Calculations on AlAgBa2 (P21/m) with r2SCAN yield an interband imaginary permittivity ε″ at 3 eV of 6.7 and an interband imaginary permittivity ε″ at 5 eV of 2.8.
Calculations on CsOsH2Br8 (P-1) with r2SCAN+rVV10 yield a K_0 of 12 GPa.
With r2SCAN+rVV10 with HSE06 band edges, we obtain for the MoxW1−xTe2 (x = 0.75)/GaS vdW heterojunction a conduction band step from the bottom layer to the top layer of -0.125 eV.
With PBEsol, we obtain for InAlCa (I4/mmm) an intrinsic resistivity at 300 K of 23.1 μΩ cm.